DFT results

[r2SCAN meta-GGA] KSnF3 [Pnma, #62]: net moment = 0.00 μB/formula unit
[r2SCAN meta-GGA] Pt7Au [Fm-3m, #225]: net moment = 0.00 μB/formula unit
[r2SCAN+rVV10] CdIn [P6_3/mmc, #194]: net moment = 0.00 μB/formula unit
[r2SCAN+SOC] VPt3 [Pm-3m] (remark: doubtful): net moment = 1.35 μB/formula unit
[MS-PBEl] Mn4ZrTiSe8 [P-1] (remark: another spin order may be lower): net moment = 19.99 μB/formula unit
[r2SCAN+rVV10] Sr3As4O12I2 [R-3, #148]: net moment = 0.00 μB/formula unit
[DFT (PBE)] SrSc2O4 [Cmcm, #63]: net moment = 0.00 μB/formula unit
[HSE12] CsRb3Gd4Te8 [R-3m] (remark: another spin order may be lower): net moment = 28.0 μB/formula unit
[r2SCAN meta-GGA] SrPd3H [P4mm, #99]: net moment = 0.00 μB/formula unit
[r2SCAN meta-GGA] FeAs2O6 [P-31m]: net moment = 0.00 μB/formula unit
[r2SCAN meta-GGA] Na2SrZnSb2 [Pmc2_1, #26]: net moment = 0.00 μB/formula unit
[DFT (PBE)] L12 Ni3In: net moment = 0.69 μB/formula unit
[r2SCAN meta-GGA] La3Ce2UN6 [C2/m]: net moment = 0.00 μB/formula unit
[PW91] Cu2Sb-type MnAlGe: net moment = 1.75 μB/formula unit
[DFT (PBEsol)] SrLaOs2N4 [I4/mmm, #139]: net moment = 0.00 μB/formula unit
[r2SCAN meta-GGA] EuBeCl4 [I4_1/amd, #141]: net moment = 7.00 μB/formula unit